crystal, space group, functional, formation energy relative to the convex hull [meV per atom], atomization energy per atom [eV per atom], theoretical density [g/cm³], formation enthalpy with spin-orbit coupling [eV per atom]
HgI2Cl, P1, r2SCAN+rVV10, 28, 1.65, 5.67, -0.409